Calculated properties

Calculations on rubidium lead oxide (Rb2PbO3) (space group Cmc21) with HSE06+D3 yield a unit cell volume of 467.5 Å³, a number of formula units Z of 4 and a volume per atom of 19.48 Å³.
Calculations on magnesium scandium aluminum oxide (MgScAlO4) (space group R3m) with GGA-PBE yield a unit cell volume (hexagonal axes, 21 atoms) of 232.0 Å³.
Calculations on InBGe (space group P63/mmc) with GGA-PBE yield a unit cell volume of 118.2 Å³ and a number of formula units Z of 2.
With PET-OMAD-S (machine-learned potential), we obtain for Mg2Li intermetallic (space group C2/c) a unit cell volume of 253.8 Å³ and a number of formula units Z of 4.
With r2SCAN+U, we obtain for cobalt niobium oxide (Co2Nb2O7) (space group C2/m) a unit cell volume (Z = 2) of 294.1 Å³.
Calculations on Ga2AlBN4 (space group Pm) with GGA-PBEsol yield a unit cell volume (8 atoms) of 76.97 Å³.
Calculations on cobalt titanium tungsten nitride (CoTi2WN5) (space group Cmme) with r2SCAN meta-GGA yield a unit cell volume (36 atoms) of 463.0 Å³ and a volume per atom of 12.86 Å³.
Calculations on zinc-blende GaN (space group F-43m) with HSE06 hybrid DFT yield a unit cell volume of 90.96 Å³ and a number of atoms in the cell of 8.
Calculations on Ta5RhPt4 intermetallic (space group P4/mmm) with GGA-PBEsol yield a unit cell volume of 157.9 Å³ and a number of formula units Z of 1.
Calculations on B4 magnesia with DFT-LDA yield a unit cell volume (Z = 2) of 46.88 Å³.
Calculations on ZrCrGaC (space group P3m1) with r2SCAN+rVV10 yield a unit cell volume of 228.5 Å³ and a number of atoms in the cell of 16.
With DFT-LDA, we obtain for AlB2P3 (space group P-6m2) a unit cell volume of 183.5 Å³ and a number of formula units Z of 2.
Calculations on NaBC7 (space group Pmm2) with r2SCAN meta-GGA yield a unit cell volume of 100.8 Å³ and a number of atoms in the cell of 9.
Calculations on magnesium ruthenium germanide (MgRuGe) (space group P4/nmm) with r2SCAN meta-GGA yield a unit cell volume of 103.4 Å³, a number of formula units Z of 2 and a volume per atom of 17.23 Å³.
With PET-OMAD-S (machine-learned potential), we obtain for Pt2AuCu5 (space group I4/mmm) a unit cell volume of 209.1 Å³, a number of formula units Z of 2 and a volume per atom of 13.07 Å³.
Calculations on sodium lithium silver chloride (Na3Li2AgCl6) (space group C2/m) with r2SCAN meta-GGA yield a unit cell volume (Z = 2) of 486.5 Å³.
With PBE+U, we obtain for zinc vanadium oxide (Zn2V3O8) (space group P31c) a unit cell volume of 289.9 Å³ and a number of atoms in the cell of 26.
With HSE06 hybrid DFT, we obtain for potassium silver aluminum arsenide (K2AgAlAs2) (space group Cmce) a unit cell volume of 1222 Å³ and a number of formula units Z of 8.
With PET-MAD-S 1.6 (machine-learned potential), we obtain for TiPd4AuZn2 intermetallic (space group R-3m) a unit cell volume (hexagonal axes) of 361.4 Å³ and a number of formula units Z of 3.
With GGA-PBE, we obtain for CrB-type yttrium monosilicide a unit cell volume (Z = 4) of 173.4 Å³.
Calculations on BiSb3Se6 (space group R3m) with PBE+D3 yield a unit cell volume (hexagonal axes, 30 atoms) of 831.3 Å³ and a volume per atom of 27.71 Å³.
Calculations on hexagonal praseodymium sesquioxide with GGA-PBEsol yield a unit cell volume of 77.65 Å³ and a number of atoms in the cell of 5.
Calculations on cesium potassium arsenide (CsKAs3) (space group Fmmm) with DFT-LDA yield a unit cell volume of 1299 Å³ and a number of formula units Z of 8.
Calculations on CsCl-type TiRu with GGA-PBEsol yield a unit cell volume of 28.24 Å³ and a number of atoms in the cell of 2.